Simulation summary

Sr2CaWO6 in P21/c by rVV10 => formation energy -3.04 eV/atom
La2IrGe2 in C2/m by r2SCAN => formation energy -0.93 eV/atom
Ta2Nb3VC3 in P3m1 by PBEsol => formation energy -0.56 eV/atom
Ti4O5 in I4/m by r2SCAN+U => formation energy -2.90 eV/atom
rock-salt YbP by r2SCAN+rVV10, corrected for spin-orbit coupling => formation energy -1.53 eV/atom
Cd8Te7Se in F-43m by r2SCAN+rVV10 => formation energy -0.54 eV/atom
Ga2PSb in Cm by HSE06 => formation energy -0.31 eV/atom
InZr4Se8 in R-3m by r2SCAN+rVV10 => formation energy -1.43 eV/atom
GdPaO4 in R-3m by r2SCAN => formation energy -3.97 eV/atom
ScZrAgIn in F-43m by r2SCAN => formation energy -0.29 eV/atom
SrLaKSSe2 in Cmcm by r2SCAN+D3(BJ)-ATM => formation energy -1.93 eV/atom
PrFe4Sb12 in Im-3 by r2SCAN => formation energy -0.11 eV/atom
RuRh2Zn in I-4m2 by HSE06 => formation energy -0.08 eV/atom
Ni18O17(OH)2 in R-3m by r2SCAN+U+rVV10 => formation energy -1.22 eV/atom
NbAg2Au2 in Cm by HSE06 => formation energy 0.14 eV/atom
CuInAsO5 in P42/m by r2SCAN+rVV10 => formation energy -1.36 eV/atom
GdScS3 in Pnma by B3LYP => formation energy -2.29 eV/atom
B9C7N8 in R3m by r2SCAN => formation energy -0.86 eV/atom
AlSn3Cu2 in Fmm2 by optB86b-vdW => formation energy 0.01 eV/atom
InGaP2 in Cmmm by HSE06 (remark: doubtful: it includes the strain energy of another functional's geometry) => formation energy 0.34 eV/atom
InSbF6 in C2/m by r2SCAN => formation energy -2.55 eV/atom
AuIn in Pnma by MS0 (remark: doubtful: it includes the strain energy of another functional's geometry) => formation energy -0.29 eV/atom [experimental value: AuIn (phase not stated): formation enthalpy -10.8 kcal/mol (298.15 K)]
Sr2CrO2Cl2 in I4/mmm by r2SCAN-L (remark: not the ground state; doubtful: it includes the strain energy of another functional's geometry) => formation energy -2.54 eV/atom
MgNi15Al4 in P4/mmm by r2SCAN => formation energy -0.34 eV/atom